First-principles data

| Compound | Symmetry | Case | Functional | Remark | Result |
|---|---|---|---|---|---|
| La₅Co₅Ga | Cmcm | - | DFT-r2SCAN | - | Ga 4s orbital occupancy per atom 1.2; mean energy of the filled gallium 4s states measured from the Fermi level -6.69 eV; Ga 4p orbital occupancy per atom 2.3; mean energy of the filled gallium 4p states measured from the Fermi level -2.34 eV |
| K₃Al₂As₃ | P2₁/m | manganese-on-aluminum substitution (Mn(Al)) | r2SCAN+rVV10 with HSE06 band edges | - | emission FWHM at room temperature for electron capture in charge state 0 0.32 eV |
| KNaSmTaO5 | P4/nmm | Ti on Ta's site | r2SCAN with HSE06 band edges | 4f levels left out | (-1/0) acceptor level above the valence band 1.49 eV; (-1/0) acceptor level below the conduction band 3.59 eV |
| tin(IV) sulfide (SnS₂) | P4₂/nmc | - | r2SCAN+D3(BJ)-ATM | - | average volume per atom 26 Å³/atom |
| Li₂Mg₂InGaO₆ | C2 | - | DFT-r2SCAN | - | harmonic average of the effective mass of holes over crystal directions 1.211 m₀; highest Γ-point phonon frequency of the simulation cell 617.6 cm-1; E_mix (ref. LiMgInO₃ and LiMgGaO₃, both Imm2) 10.07 meV atom⁻¹ |
| SrZn₃Sb₃ | P6₃/m | - | r2SCAN+rVV10 | - | Zn 3d orbital occupancy per atom 10; mean energy of the filled zinc 3d states measured from the Fermi level -7.30 eV; Sb 5s orbital occupancy per atom 1.8; mean energy of the filled antimony 5s states measured from the Fermi level -9.17 eV; Sb 5p orbital occupancy per atom 4.4; mean energy of the filled antimony 5p states measured from the Fermi level -2.26 eV |
| Si₂(CN₂)N₂ | Aea2 | nitrogen self-interstitial (Nᵢ) | r2SCAN with HSE06 band edges | - | (0/+1) donor level above the valence band 1.58 eV; (0/+1) donor level below the conduction band 4.20 eV; (-1/0) acceptor level above the valence band 2.31 eV; (-1/0) acceptor level below the conduction band 3.46 eV; (-2/-1) double acceptor level above the valence band 3.43 eV; (-2/-1) double acceptor level below the conduction band 2.34 eV |
| C12H11ClN4O | P-1 | - | r2SCAN+rVV10 | - | H–N nearest-neighbor distance 1.01 Å; C–H nearest-neighbor distance 1.08 Å; C–O nearest-neighbor distance 1.22 Å; C–N nearest-neighbor distance 1.32 Å; shortest C–C distance 1.39 Å; C–Cl nearest-neighbor distance 1.73 Å |
| YScCr2O8 | F222 | - | r2SCAN+U | - | Cr–O nearest-neighbor distance 1.69 Å; Sc–O nearest-neighbor distance 2.20 Å; Y–O nearest-neighbor distance 2.26 Å |
| HgGeS(112̄0) | P3m1 | 10.7 Å thin film | DFT (LDA) | - | calculated minimum direct band gap 1.189 eV |
| SrBiO₂Br(110) | P2₁/m | 10.8 Å thin film | mBEEF | doubtful: it includes the strain energy of another functional's geometry | γ_surf 0.4 J/m^2 |
| Bi₂NiGeO₆ | R3 | - | r2SCAN+U | - | electron mass m* in the basal (ab) plane 0.93 m₀; c-axis electron effective mass 0.86 m₀ |